{"compound": "K₂TlPO₄", "space_group": "#44", "system": "under biaxial strain of +1.5% in the (001) plane, other dimensions fixed", "method": "HLE17", "calculated smallest valence-to-conduction band gap at the same k-point [eV]": 4.866}
{"compound": "Cs₂SiS₃", "space_group": "#12", "system": "+3% axial strain in the [100] direction", "method": "GGA-PBEsol", "calculated smallest valence-to-conduction band gap at the same k-point [eV]": 2.940}
{"compound": "CsCuZnSe2", "space_group": "Cmme", "method": "GW (G₀W₀@r²SCAN)", "calculated smallest valence-to-conduction band gap at the same k-point [eV]": 2.944}
{"compound": "In2O3", "space_group": "Cmc21", "system": "+1.5% biaxial strain in the (001) plane", "method": "HSE", "calculated smallest valence-to-conduction band gap at the same k-point [eV]": 2.627, "strain-induced change in total energy [meV atom⁻¹]": 3.006, "average of the two in-plane principal stresses (tension taken as positive) [GPa]": 1.662, "experimental value": "unstrained In2O3 (Ia-3): band gap = 2.6 eV"}
{"compound": "MgGaNO", "space_group": "Pca21", "system": "(100) surface, 11.2 Å film", "method": "HSE", "calculated smallest valence-to-conduction band gap at the same k-point [eV]": 2.971}
{"compound": "Cd₃Be₂Se₄Te", "space_group": "#160", "system": "uniaxially strained by +3% along [0001], zero transverse strain", "method": "HSE", "calculated smallest valence-to-conduction band gap at the same k-point [eV]": 0.666, "strain-induced change in total energy [meV atom⁻¹]": 8.225, "applied uniaxial stress (σ > 0 for tension) [GPa]": 3.417}
{"compound": "GaSBr", "space_group": "#31", "method": "HSE06+D3", "calculated smallest valence-to-conduction band gap at the same k-point [eV]": 3.425}
{"compound": "InBr₂I", "space_group": "#194", "method": "MVS", "calculated smallest valence-to-conduction band gap at the same k-point [eV]": 1.405}
{"compound": "Sn2SeTe", "space_group": "Pmn21", "method": "GW (G₀W₀@HSE06)", "calculated smallest valence-to-conduction band gap at the same k-point [eV]": 1.175}
{"compound": "AlTlP₂", "space_group": "#122", "method": "HSE03", "calculated smallest valence-to-conduction band gap at the same k-point [eV]": 1.546}
{"compound": "CsNO₂", "space_group": "#8", "method": "LDA", "calculated smallest valence-to-conduction band gap at the same k-point [eV]": 2.576}
{"compound": "HfRuIrAl", "space_group": "#216", "method": "HSE", "calculated smallest valence-to-conduction band gap at the same k-point [eV]": 0.689, "hole effective mass m_h* harmonically averaged over directions [m_0]": 0.133}
{"compound": "RbCdIrBr₄Cl₂", "space_group": "#5", "system": "(100) biaxial strain, ε = +2.4%", "method": "r²SCAN", "calculated smallest valence-to-conduction band gap at the same k-point [eV]": 2.288}
{"compound": "Al₄GaAs₅", "space_group": "#44", "method": "OFR2", "calculated smallest valence-to-conduction band gap at the same k-point [eV]": 1.611}
{"compound": "KNa₂YCl₆", "space_group": "#146", "method": "GGA-PBEsol", "calculated smallest valence-to-conduction band gap at the same k-point [eV]": 5.355}
{"compound": "NaGaHfTe4", "space_group": "Cm", "method": "HISS", "calculated smallest valence-to-conduction band gap at the same k-point [eV]": 1.125}
{"compound": "zinc-blende BeS", "method": "r²SCAN", "calculated smallest valence-to-conduction band gap at the same k-point [eV]": 6.224}
{"compound": "spinel CdIn₂O₄", "space_group": "#227", "system": "(111) biaxial strain, ε = +1.2%", "method": "LDA (VWN)", "calculated smallest valence-to-conduction band gap at the same k-point [eV]": 0.931}
{"compound": "InGa₄PAs₄", "space_group": "#160", "system": "(0001) biaxial strain, ε = +1.5%", "method": "HSE", "calculated smallest valence-to-conduction band gap at the same k-point [eV]": 0.822, "strain-induced change in total energy [meV atom⁻¹]": 5.121, "average of the two in-plane principal stresses (tension taken as positive) [GPa]": 2.269}
{"compound": "AuSnInSe₃", "space_group": "#63", "method": "r²SCAN", "calculated smallest valence-to-conduction band gap at the same k-point [eV]": 0.672}
{"compound": "AlB₂N₃", "space_group": "#119", "system": "at a pressure of 3 GPa", "method": "PBE0-1/3", "calculated smallest valence-to-conduction band gap at the same k-point [eV]": 6.513}
{"compound": "Rb2ZrCl2Br4", "space_group": "C2/m", "system": "+2% uniaxial strain along [010]", "method": "HSE", "calculated smallest valence-to-conduction band gap at the same k-point [eV]": 4.106}
{"compound": "Bi₈O₈Te₃S", "space_group": "#123", "method": "HSE", "calculated smallest valence-to-conduction band gap at the same k-point [eV]": 1.294}
{"compound": "LiSb₃O₄Cl₂", "space_group": "#38", "system": "(100) biaxial strain, ε = +1%", "method": "PBE0", "calculated smallest valence-to-conduction band gap at the same k-point [eV]": 4.173, "strain-induced change in total energy [meV atom⁻¹]": 1.321, "average of the two in-plane principal stresses (tension taken as positive) [GPa]": 1.246}
{"compound": "Ra₂SrBr₆", "space_group": "#189", "system": "at the lattice parameters of Ba₂SrBr₆", "method": "HSE", "calculated smallest valence-to-conduction band gap at the same k-point [eV]": 4.807}
{"compound": "BaSrAg₂Te₂F₂", "space_group": "#99", "method": "HSE", "calculated smallest valence-to-conduction band gap at the same k-point [eV]": 2.308}
{"compound": "Rb₃TcO₄", "space_group": "#121", "system": "-1% axial strain in the [100] direction", "method": "RS-DDH", "calculated smallest valence-to-conduction band gap at the same k-point [eV]": 3.728}
{"compound": "Pb₂SnBr₆", "space_group": "#166", "method": "r²SCAN+rVV10", "calculated smallest valence-to-conduction band gap at the same k-point [eV]": 2.563}
{"compound": "Ba₄O₃", "space_group": "#215", "system": "under biaxial strain of +3.6% in the (111) plane, other dimensions fixed", "method": "GGA-PBEsol", "remark": "doubtful: the gap is so narrow that the bands may be crossed or inverted", "calculated smallest valence-to-conduction band gap at the same k-point [eV]": 0.287}
{"compound": "ramsdellite TiO₂", "method": "r²SCAN", "calculated smallest valence-to-conduction band gap at the same k-point [eV]": 3.027, "experimental value": "TiO2 (anatase, I41/amd): smallest direct gap = 3.5 eV"}
{"compound": "BeZnSi₂Bi₄", "space_group": "#82", "method": "HSE", "calculated smallest valence-to-conduction band gap at the same k-point [eV]": 0.165}
{"compound": "LiCuGa₂Se₄", "space_group": "#121", "system": "at the lattice parameters of LiCuAl₂Se₄", "method": "OFR2", "calculated smallest valence-to-conduction band gap at the same k-point [eV]": 0.751}